Crystal; Symmetry; Theory; Result
AgLuS2; R-3m; DFT (PBEsol); "volume of the conventional unit cell (hexagonal axes, 12 atoms) 236.6 Å³; volume per atom 19.71 Å³"
CaPb16Zn3Ti4Nb8O48; Cm; r2SCAN meta-GGA; "cell volume V 2230 Å³; number of atoms in the cell 160; volume per atom 13.94 Å³"
La2O2Te; P63/mmc; r2SCAN meta-GGA; "unit-cell volume (Z = 2) 227.2 Å³; volume per atom 22.72 Å³"
Ca2LuWO6; C2/m; DFT (PBEsol); unit cell volume (20 atoms) 254.5 Å³
Nb2Ru; P-3m1; DFT (PBEsol); conventional cell volume (Z = 2) 96.00 Å³
CsGaCdCl6; P312; HSE06 hybrid DFT; "unit-cell volume (9 atoms) 292.6 Å³; volume per atom 32.51 Å³"
Rb7TlCrMo7Sb8O48; Cm; r2SCAN meta-GGA; "unit cell volume (Z = 2) 2195 Å³; volume per atom 15.24 Å³"
Cm(OH)2F; P21/m; r2SCAN meta-GGA; "unit cell volume (12 atoms) 127.1 Å³; volume per atom 10.59 Å³"
CaIrAl; Cmcm; r2SCAN meta-GGA; "unit cell volume 238.9 Å³; number of atoms in the cell 12; volume per atom 19.91 Å³"
V2Si; P63/mmc; MACE-MPA-0 (machine-learned potential); volume of the unit cell (Z = 2) 78.19 Å³
CuHg2GaTe3S; Cm; HISS+SOC; cell volume V (Z = 2) 451.7 Å³
ZrSiO4; I-4m2; DFT (PBEsol); "cell volume (12 atoms) 136.9 Å³; volume per atom 11.41 Å³"
Li8ZrSnO8; Amm2; HSE06 hybrid DFT; "unit cell volume 379.3 Å³; number of formula units Z 2"
zircon-type LuVO4; I41/amd; DFT-LDA; "unit cell volume (24 atoms) 292.5 Å³; volume per atom 12.19 Å³"
PbZn4Te5; R-3m; DFT (PBEsol); "unit cell volume (hexagonal axes, Z = 3) 735.2 Å³; volume per atom 24.51 Å³"
PdPb4; Ccce; EAM (force field); "unit cell volume 578.5 Å³; number of formula units Z 4"
FeCoPtNi; Pmmm; DFT (PBEsol); "cell volume (Z = 1) 47.66 Å³; volume per atom 11.91 Å³"
Pd9Ga2Te; P4/mmm; r2SCAN meta-GGA; "unit cell volume 183.6 Å³; number of atoms in the cell 12"
Ba4CaZr5O15; P4/mmm; r2SCAN meta-GGA; "volume of the conventional unit cell 366.8 Å³; number of formula units Z 1; volume per atom 14.67 Å³"
Hf2Ag; Cmmm; PET-OMat-S (machine-learned potential); unit cell volume (12 atoms) 244.2 Å³
Ba2ScBiSn2O9; Cmmm; MACE-MPA-0 (machine-learned potential); "conventional cell volume 427.4 Å³; number of atoms in the cell 30"
Nb4InC2Se; P-6m2; r2SCAN meta-GGA; volume of the conventional unit cell (8 atoms) 122.4 Å³
Cd2Zn5Te7; R3m; r2SCAN meta-GGA; cell volume (hexagonal axes, Z = 3) 1276 Å³
Nb2WMo8; C2/m; PET-MAD-S 1.6 (machine-learned potential); volume of the unit cell (22 atoms) 355.5 Å³
Sc4P2SbAsO16; Immm; SevenNet-0 (machine-learned potential); conventional cell volume (Z = 2) 508.6 Å³
CsVOS2; Pbcm; DFT (PBE); unit cell volume (Z = 4) 614.8 Å³
Tl2LiIrCl6; I4/m; DFT (PBEsol); unit cell volume (20 atoms) 460.0 Å³
MgAl2O4 spinel; Fd-3m; MACE-MPA-0 (machine-learned potential); "volume of the unit cell 543.2 Å³; number of atoms in the cell 56"
CsCuO2; I41/amd; r2SCAN+U; volume of the conventional unit cell (Z = 8) 709.4 Å³
ZrS2; P63mc; rev-vdW-DF2; unit cell volume (6 atoms) 136.2 Å³
BaZnAsH; P4/nmm; r2SCAN meta-GGA; "unit cell volume 170.4 Å³; number of formula units Z 2"
V5Mo3; P4/mmm; r2SCAN+SOC; "unit cell volume 112.3 Å³; number of atoms in the cell 8; volume per atom 14.03 Å³"